First-principles data

compound & space group & functional & result \\
\hline
IrAg₅ & No. 65 & r²SCAN+SOC & unit cell volume (12 atoms) 199.7 Å³; volume per atom 16.64 Å³ \\
4H-germanium & - & GFN1-xTB (tight binding) & unit cell volume (8 atoms) 195.0 Å³ \\